First-principles data

Fe1 La2 N3 (space group Immm) | r²SCAN | largest spin moment within a sphere: 2.33 μB
CaMgCu4 (space group F-43m) | r²SCAN | density: 5.70 g/cm³ | energy above competing phases: 0 meV/atom | cohesive energy: 3.35 eV/atom | states at Fermi level: 0.55 per eV per atom
Sr2Sb2O2Te3 (space group C2/m), electrons | r2SCAN + spin-orbit coupling (remark: The undoped crystal's own electrons and holes change the coefficient by 10 μV/K or more up to 10¹⁹ per cm³ at 600 K and up to 10²⁰ at 900 K, and the second set's often at heavier doping and lower temperature too. Those values hang on the gap, and on giving electrons and holes the same relaxation time. r2SCAN usually makes a gap too narrow. HSE06 gives these bands a gap of 0.53 eV) | Seebeck coefficient at 900 K (doping 1e+20 per cm³): -275 μV/K | Seebeck coefficient at 900 K (doping 1e+21 per cm³): -118 μV/K
PuMnGe (space group P63/mmc) | r²SCAN | mean Bader charge (Pu): 1.02 e | mean Bader charge (Mn): 0.23 e | mean Bader charge (Ge): -1.25 e